Computed values

| Crystal | Space group | System | Functional | Transition-state energy for N2 dissociation (MLIP energies and geometries) [eV] | non-dissociative N2 adsorption energy for structures optimised and evaluated with a machine-learning interatomic potential [eV] | Dissociative adsorption energy of N2 with fragments on neighboring sites, relaxed and evaluated with a machine-learned potential [eV] |
|---|---|---|---|---|---|---|
| FeY6Sb2 | Pmm2, No. 25 | (001) surface plane | PET-MAD | -2.40 | -3.20 | -4.39 |